Calculations on ZrAl₂MgO₆ (R32) with MACE-MPA-0+D3(BJ) (machine-learned potential) yield a volume of the unit cell (hexagonal axes, 30 atoms) of 284.7 Å³ and a volume per atom of 9.489 Å³. Calculations on luzonite-type In₀.₂₅Ga₀.₇₅N with PET-OMat-S (machine-learned potential) yield a unit cell volume (8 atoms) of 102.2 Å³. With DFT-PBEsol, we obtain for Sn₂Ag₅Nb (Pmm2) a cell volume (8 atoms) of 146.2 Å³. Calculations on ThPt₂S₄ (I4₁/a) with r2SCAN+D4 yield a volume of the unit cell of 562.0 Å³ and a number of formula units Z of 4. With vdW-DF3-opt2, we obtain for D022 TaAl3 (I4/mmm) a cell volume V (Z = 2) of 127.1 Å³ and a volume per atom of 15.89 Å³. Calculations on Cu2In3Al (P-4m2) with DFT-r2SCAN yield a cell volume V of 116.8 Å³ and a number of formula units Z of 1. With DFT-r2SCAN, we obtain for Y5FeAu2 (Pbam) a cell volume of 406.4 Å³ and a number of formula units Z of 2. Calculations on CO₂ (R3̄m) with r2SCAN+rVV10 yield a unit cell volume (hexagonal axes, Z = 3) of 122.0 Å³. Calculations on Pd3Si (Pnma) with optB88-vdW yield a unit cell volume of 238.1 Å³ and a number of formula units Z of 4. Calculations on Ti2Sn (P63/mmc) with HSE12 yield a unit-cell volume of 106.9 Å³ and a number of formula units Z of 2. Calculations on Hf7Zn (Cmm2) with DFT-r2SCAN yield a cell volume V (Z = 2) of 341.8 Å³. Calculations on Co3Pt2Cu7 (P2/m) with EAM (force field) yield a volume of the conventional unit cell (12 atoms) of 139.9 Å³. Calculations on MgFeAl₆Si₂O₁₈B₂ (Pmc2₁) with r2SCAN+U yield a cell volume V of 658.2 Å³ and a number of formula units Z of 2. Calculations on Al₂In₆SbAs₇ (Amm2) with DFT-PBE yield a conventional cell volume of 921.8 Å³ and a number of formula units Z of 2. Calculations on La2V2O9 (C2/m) with DFT-PBE yield a unit cell volume of 355.1 Å³ and a number of formula units Z of 2. With DFT-r2SCAN, we obtain for CdMnS2 (Cm) a unit cell volume (Z = 2) of 188.0 Å³. With DFT-r2SCAN, we obtain for ZnK₂Cs₂P₂ (R3̄m) a unit-cell volume (hexagonal axes, Z = 3) of 813.0 Å³. Calculations on ZnCsBO₃ (P2₁3) with DFT-HSE06 yield a cell volume V (Z = 4) of 413.8 Å³. Calculations on GaGeS (C2/m) with r2SCAN+rVV10 yield a unit cell volume of 265.7 Å³, a number of atoms in the cell of 12 and a volume per atom of 22.14 Å³. With LAK, we obtain for EuGe2-type CaSi₂ a unit cell volume of 64.97 Å³ and a number of atoms in the cell of 3. With DFT-PBEsol, we obtain for Hg₂Mg₂STe₃ (Pmm2) a volume of the conventional unit cell of 249.4 Å³ and a number of formula units Z of 1. With r2SCAN+rVV10, we obtain for NpCr₂Tl₃Se₆ (C2/m) a cell volume V (Z = 2) of 603.6 Å³. With PET-OMat-S (machine-learned potential), we obtain for Al₆WTi (C2/m) a volume of the unit cell (Z = 2) of 246.5 Å³. Calculations on HgCuO₂ (I4₁/a) with r2SCAN+U yield a unit cell volume of 411.5 Å³ and a number of atoms in the cell of 32.